DFT results

At the DFT-r2SCAN level, Ag1 Au3 Ba4 (Pmm2) shows an imaginary part of the interband dielectric function at 0.5 eV of 26, an imaginary part of the interband dielectric function at 0.75 eV of 22, an imaginary part of the interband dielectric function at 1 eV of 18, an imaginary part of the interband dielectric function at 1.25 eV of 18, an imaginary part of the interband dielectric function at 1.5 eV of 13 and an imaginary part of the interband dielectric function at 2 eV of 6.4.
According to DFT-r2SCAN, Au1 O6 Sr1 Te1 (C2) has a compression modulus of 94 GPa.
At the r²SCAN shifted to the HSE06 gap level, C2 Cs2 O6 Pt1 (C2/m) shows a refractive index at 589 nm at 15° to the c axis of 1.63, a refractive index at 589 nm in a direction 12° from the a axis of 1.72 and a real part of the refractive index for E ∥ b at 589 nm of 1.80.
At the r²SCAN+U+rVV10 level, Cl6 Cr1 Mn1 (C2) shows a formation energy relative to the convex hull of 13 meV/atom and a calculated density of 2.92 g/cm³.
At the r²SCAN+U shifted to the HSE06 gap level, Fe3 Mn1 O24 P6 Sn2 (R3) shows a computed E_onset − Eg of 0.08 eV, a threshold energy for direct absorption of 10 per micrometer of 1.32 eV, an α_dir(589 nm) of 0.53 per μm and a limiting efficiency of a 0.5-micrometre-thick solar cell based on the direct absorption spectrum of 10.0 %.
At the r²SCAN+U level, MnSnF6 (P312) shows a Bader volume averaged over Mn sites of 10.1 Å^3, a Bader volume averaged over Sn sites of 9.3 Å^3 and a Bader volume averaged over F sites of 14.9 Å^3.
At the r²SCAN+rVV10 level, C₁₆H₁₇CuNO₄S (P-1) shows a formation energy relative to the convex hull of 182 meV/atom, a cohesive energy (E_coh) of 4.90 eV per atom and a calculated density of 1.63 g/cm³.
At the r²SCAN+rVV10 level, B2 Cs2 O6 Zr1 (R-3m) shows a formation energy relative to the convex hull of 0.0 meV/atom, a cohesive energy (E_coh) of 6.23 eV per atom and a calculated density of 4.67 g/cm³.
According to r²SCAN with HSE06 band edges, the Ag self-interstitial in Ag6 Mo10 O33 (P-1) (in equilibrium with the phases into which the crystal would decompose) (remark: further charges may be stable) has a defect formation energy ΔHD,q (q = +1, EF = EV) of -1.44 eV and a defect formation energy ΔHD,q (q = 0, EF = EV) of 0.98 eV.
At the DFT-r2SCAN level, Ga1 Mo5 Nb6 (Immm) shows a number of 4d electrons per niobium atom in filled states of 4.2, a normalized first moment of the occupied Nb 4d projected density of states about EF of -2.23 eV, a number of 4d electrons per molybdenum atom in filled states of 5.3, a normalized first moment of the occupied Mo 4d projected density of states about EF of -2.10 eV, a number of 4s electrons per gallium atom in filled states of 1.1 and a normalized first moment of the occupied Ga 4s projected density of states about EF of -7.19 eV.
According to r²SCAN+rVV10, H8 N2 O3 Tc1 (C2) has a calculated density of 2.76 g/cm³, an energy relative to competing phases of 39 meV/atom and a cohesive energy (E_coh) of 3.88 eV per atom.
According to DFT-r2SCAN, Sc6Sn2As (P-62m) has a local magnetic moment on Sn of -0.03 μB and a local magnetic moment on As of -0.03 μB.